We ran r²SCAN on a pair made of substitutional S on the O site and substitutional Ba on the Hf site (SO–BaHf) in monoclinic HfO2 (P21/c) and found that its metastable transition level ε(3+/2+) measured from the VBM is 0.40 eV, its metastable transition level ε(2+/+) measured from the VBM is 2.30 eV, its metastable transition level ε(+/0) measured from the VBM is 0.76 eV, its metastable transition level ε(0/-) measured from the VBM is 2.30 eV and its metastable transition level ε(-/2-) measured from the VBM is 1.64 eV.
We ran HSE on C on P's site next to a vacancy of P in zinc-blende InP (F-43m) and found that its metastable transition level ε(2+/+) measured from the VBM is 0.71 eV, its metastable transition level ε(2+/+) measured down from the CBM is 0.64 eV, its metastable transition level ε(+/0) measured from the VBM is 0.30 eV and its metastable transition level ε(+/0) measured down from the CBM is 1.05 eV.
We ran HSE on Cd on Ga's site next to a vacancy of Ga in zinc-blende GaP (F-43m) (remark: Cd_Ga–v_Ga(0) can rearrange into a lower defect; the host may rearrange around Cd_Ga–v_Ga(0); Cd_Ga–v_Ga can rearrange into a lower defect) and found that its metastable transition level ε(0/-) measured from the VBM is 1.45 eV and its metastable transition level ε(0/-) measured down from the CBM is 0.79 eV.
We ran r²SCAN on a pair made of interstitial H and a Sb vacancy defect (H_i–v_Sb) in cubic GaSb (remark: v_Sb–H_i can rearrange into a lower defect) and found that its metastable transition level ε(2+/+) measured from the VBM is 0.15 eV and its metastable transition level ε(+/0) measured from the VBM is -0.13 eV.